{"compound": "hexagonal GaS (0001)/antifluorite K2S (111)", "method": "r2SCAN+rVV10 with HSE06 band edges", "valence offset (film less substrate) [eV]": -1.43, "conduction offset (film less substrate) [eV]": -2.51}